Simulation summary

hybrid DFT (HSE06) predicts that HgPb₄S₅ in I4, tetragonal has a cell volume V of 515.7 Å³, a number of atoms in the cell of 20 and a volume per atom of 25.78 Å³.

PBE+D3(BJ) predicts that TaPtTe4 in P2/m has a cell volume V of 155.9 Å³ and a number of atoms in the cell of 6.

DFT (PBEsol) gives ZnMgSrF₆ in P312, trigonal a cell volume V (Z = 1) of 125.0 Å³.

r²SCAN+U gives VLu₂O₅ in C2/c, monoclinic a cell volume V (64 atoms) of 851.8 Å³.

DFT (r2SCAN) predicts that Pd2CuZn5 in I4/mmm has a cell volume V (Z = 2) of 217.3 Å³ and a volume per atom of 13.58 Å³.

DFT (r2SCAN) gives Zn₂AgCs₂ in R-3m, rhombohedral a cell volume V (hexagonal axes, 15 atoms) of 634.1 Å³.

r²SCAN+rVV10 gives InYTe₃ in Cm, monoclinic a cell volume V (Z = 16) of 2823 Å³ and a volume per atom of 35.29 Å³.

r²SCAN+rVV10 predicts that OsTlNa₂Br₈ in P2/m, monoclinic has a cell volume V (12 atoms) of 343.0 Å³.

MS-B86bl gives Ag₂ScSr in P4/mmm, tetragonal a cell volume V (Z = 1) of 99.04 Å³.

MACE-MPA-0 (machine-learned potential) predicts that Mg2HfZrO6 in P4/mmm has a cell volume V of 137.8 Å³ and a number of atoms in the cell of 10.

r²SCAN+SOC predicts that Al₂Ta in P4/mmm, tetragonal has a cell volume V (3 atoms) of 63.30 Å³.

DFT (r2SCAN) predicts that NbSnSr₂O₆ in P4/mmm, tetragonal has a cell volume V of 133.8 Å³ and a number of formula units Z of 1.

SevenNet-0+D3(BJ) (machine-learned potential) predicts that ordered AlP₀.₅As₀.₅ in R3m, rhombohedral has a cell volume V (hexagonal axes, 12 atoms) of 257.7 Å³.

DFT (PBEsol) predicts that zinc-blende cuprous bromide has a cell volume V (Z = 4) of 174.6 Å³ and a volume per atom of 21.82 Å³.

DFT (PBE) predicts that rock-salt zirconium monocarbide has a cell volume V (Z = 4) of 104.0 Å³ and a volume per atom of 13.00 Å³.

PBE+D3(BJ) gives CdPTe₃ in C2/m, monoclinic a cell volume V (20 atoms) of 598.6 Å³ and a volume per atom of 29.93 Å³.

PBE0 gives rock-salt KCl in Fm-3m a cell volume V of 254.9 Å³, a number of atoms in the cell of 8 and a volume per atom of 31.86 Å³.

PET-OMat-S (machine-learned potential) gives In₂PSb in Pmc2₁, orthorhombic a cell volume V of 249.6 Å³ and a number of formula units Z of 2.

DFT (r2SCAN) predicts that CSi₃ in C2, monoclinic has a cell volume V (16 atoms) of 238.1 Å³.

PET-OMAD-S (machine-learned potential) gives antifluorite rubidium selenide in Fm-3m, cubic a cell volume V (Z = 4) of 502.7 Å³ and a volume per atom of 41.89 Å³.

MACE-MPA-0 (machine-learned potential) predicts that SnRh₂Ir in I4/mmm, tetragonal has a cell volume V of 122.9 Å³ and a number of formula units Z of 2.

TPSS gives WTa₂N₃ in R32, rhombohedral a cell volume V (hexagonal axes) of 192.7 Å³, a number of atoms in the cell of 18 and a volume per atom of 10.70 Å³.

DFT (PBE) predicts that L12 SnPd₃ in Pm-3m, cubic has a cell volume V of 65.85 Å³ and a number of atoms in the cell of 4.

DFT (PBE) gives TiO2-II in Pbcn a cell volume V of 126.0 Å³ and a number of formula units Z of 4.